Calculated properties

formula	space group	theory	result
Ba2CuAlF9	P21	r²SCAN+U	average Bader volume per Ba atom 23.1 Å3; average Bader volume per Cu atom 9.0 Å3; average Bader volume per Al atom 3.0 Å3; average Bader volume per F atom 13.7 Å3
Al2 Ni1 Ta6	P6̄2m	DFT-r2SCAN	average Bader volume per Ta atom 17.8 Å3; average Bader volume per Ni atom 15.4 Å3; average Bader volume per Al atom 14.2 Å3
Cr1 Ru2	Cm	DFT-r2SCAN	average Bader volume per Cr atom 10.4 Å3; average Bader volume per Ru atom 14.8 Å3
TlCeP2S7	P21/c	r²SCAN+rVV10	average Bader volume per Tl atom 31.0 Å3; average Bader volume per Ce atom 20.0 Å3; average Bader volume per P atom 10.0 Å3; average Bader volume per S atom 28.2 Å3
Ho2 Se4 Yb1	Pnma	r²SCAN+rVV10	average Bader volume per Ho atom 15.9 Å3; average Bader volume per Yb atom 16.8 Å3; average Bader volume per Se atom 32.7 Å3
B4 Pt6 Sr1	P3̄m1	DFT-r2SCAN	average Bader volume per Sr atom 19.6 Å3; average Bader volume per Pt atom 21.0 Å3; average Bader volume per B atom 6.8 Å3
C₁₂H₃₀O₂₄Sm₂	P1̄	r²SCAN+rVV10	average Bader volume per Sm atom 14.5 Å3; average Bader volume per H atom 2.7 Å3; average Bader volume per C atom 8.5 Å3; average Bader volume per O atom 16.4 Å3
B2 Be1 Ca1 O5	P2₁/c	DFT-r2SCAN	average Bader volume per Ca atom 11.9 Å3; average Bader volume per Be atom 1.3 Å3; average Bader volume per B atom 1.3 Å3; average Bader volume per O atom 13.2 Å3
Ir1 Mg3	P6₃cm	DFT-r2SCAN	average Bader volume per Mg atom 6.9 Å3; average Bader volume per Ir atom 52.3 Å3
Ga21 Ho4 Ni10	C2/m	DFT-r2SCAN	average Bader volume per Ho atom 15.3 Å3; average Bader volume per Ni atom 14.2 Å3; average Bader volume per Ga atom 15.3 Å3
As1 Rb1 S3	P2₁	r²SCAN+rVV10	average Bader volume per Rb atom 28.2 Å3; average Bader volume per As atom 22.9 Å3; average Bader volume per S atom 28.6 Å3
Co2 Pt4 Rh3	C2/m	DFT-r2SCAN	average Bader volume per Co atom 10.0 Å3; average Bader volume per Rh atom 14.0 Å3; average Bader volume per Pt atom 16.2 Å3